Q: What does r2SCAN give for Mg₂ZnO₃ (Cmc2₁)?
A: The Psp is 79.1 μC cm⁻², the barrier height for polarisation switching, upper bound is 29.7 meV/atom, the upper bound on the polar well depth is -9.5 meV/atom, the upper limit of the intrinsic coercive field is 15.1 MV/cm and the energy of the nonpolar reference structure relative to the polar phase is -9.5 meV/atom.

Task: estimate the r2SCAN result for Sr₂YAlS₅ (Cmc2₁).
Answer: Psp 31.6 μC cm⁻², barrier height for polarisation switching, upper bound 182 meV/atom, upper bound on the polar well depth 171 meV/atom, upper limit of the intrinsic coercive field 97.1 MV/cm and energy of the nonpolar reference structure relative to the polar phase 171 meV/atom

Task: estimate the r2SCAN+rVV10 result for KLaGeS₄ (P2₁).
Answer: Psp 7.5 μC cm⁻², barrier height for polarisation switching, upper bound 2.2 meV/atom, upper bound on the polar well depth 2.2 meV/atom, upper limit of the intrinsic coercive field 2.8 MV/cm and energy of the nonpolar reference structure relative to the polar phase 2.2 meV/atom

Task: estimate the r2SCAN result for Ba7SrTi8O24 (I4mm).
Answer: Psp 38.8 μC cm⁻², barrier height for polarisation switching, upper bound 5.3 meV/atom, upper bound on the polar well depth 5.3 meV/atom, upper limit of the intrinsic coercive field 2.7 MV/cm and energy of the nonpolar reference structure relative to the polar phase 5.3 meV/atom

Task: estimate the r2SCAN result for Bi2CrO6 (Aea2).
Answer: Psp 20.3 μC cm⁻², barrier height for polarisation switching, upper bound 0.2 meV/atom, upper bound on the polar well depth 0.2 meV/atom and energy of the nonpolar reference structure relative to the polar phase 0.2 meV/atom

Q: What does r2SCAN give for GaO (Imm2)?
A: The Psp is 77.4 μC cm⁻², the barrier height for polarisation switching, upper bound is 51.7 meV/atom, the upper bound on the polar well depth is 36.7 meV/atom, the upper limit of the intrinsic coercive field is 29.1 MV/cm and the energy of the nonpolar reference structure relative to the polar phase is 36.7 meV/atom.